YCa2LiO4 [#69] | r²SCAN | volume of the unit cell (64 atoms): 844.2 Å³ | volume per atom: 13.19 Å³
rocksalt HfN | r²SCAN | unit-cell volume: 91.83 Å³ | number of formula units Z: 4 | volume per atom: 11.48 Å³
TaNbPt8 [P4/m] | PET-OMAD-S (machine-learned potential) | volume of the conventional unit cell: 153.3 Å³ | number of formula units Z: 1
B20 RuGe | rev-vdW-DF2 | unit-cell volume (8 atoms): 115.4 Å³
AuCuBa2 [#160] | r2SCAN+SOC | unit-cell volume (hexagonal axes, 12 atoms): 458.7 Å³
LuInO3 [R3c] | GGA-PBEsol | conventional cell volume (hexagonal axes): 394.4 Å³ | number of formula units Z: 6 | volume per atom: 13.15 Å³
GaCu6La2 [#164] | r²SCAN | volume of the unit cell: 155.3 Å³ | number of formula units Z: 1
BeZn3S4 [#121] | r2SCAN+rVV10 | unit cell volume: 287.4 Å³ | number of atoms in the cell: 16 | volume per atom: 17.96 Å³